Calculated properties

[r²SCAN] RuAsP (P2/m, no. 10): unit-cell volume = 94.32 Å³, number of formula units Z = 2
[GGA-PBEsol] cubic PbZrO3 (Pm-3m): volume of the conventional unit cell = 71.12 Å³, number of atoms in the cell = 5
[optB88-vdW] SrMgLa2 (Fm-3m, no. 225): unit cell volume = 571.5 Å³, number of atoms in the cell = 16
[r²SCAN+SOC] MgPt2Si2 (C2/m): volume of the conventional unit cell = 164.3 Å³, number of formula units Z = 2
[GGA-PBE] ScGe (Cmcm): cell volume = 155.7 Å³, number of formula units Z = 4, volume per atom = 19.46 Å³
[r²SCAN+D3(BJ)] Cs2NaInH6 (Fm-3m, no. 225): volume of the unit cell = 677.4 Å³, number of atoms in the cell = 40, volume per atom = 16.93 Å³
[r²SCAN] HgTlInSnI4 (Cm, no. 8): cell volume (Z = 2) = 628.6 Å³
[DFT-LDA] YHf2Rh3 (P4/mmm, no. 123): unit cell volume = 104.3 Å³, number of formula units Z = 1
[r²SCAN] Nb2FeCo3Sb3 (Imm2): cell volume = 307.6 Å³, number of atoms in the cell = 18, volume per atom = 17.09 Å³
[r²SCAN+rVV10] Sr2InBi2 (Cmc21, no. 36): unit cell volume (20 atoms) = 708.8 Å³
[PET-MAD-S 1.6 (machine-learned potential)] Nb4CP3 (P3m1, no. 156): volume of the unit cell = 238.1 Å³, number of formula units Z = 2, volume per atom = 14.88 Å³
[GGA-PBEsol] coesite (SiO2): conventional cell volume = 555.6 Å³, number of atoms in the cell = 48
[r²SCAN+D4] Ca3GaAsO3 (P63/mmc, no. 194): unit cell volume = 319.7 Å³, number of formula units Z = 2
[DFT-LDA] diamond cubic Si (Fd-3m, no. 227): volume of the conventional unit cell (8 atoms) = 159.5 Å³
[r²SCAN] Tl3PS4 (I-43m, no. 217): unit cell volume = 445.4 Å³, number of formula units Z = 2
[SOGGA] AuInTe2 (I-42d): volume of the conventional unit cell = 514.7 Å³, number of formula units Z = 4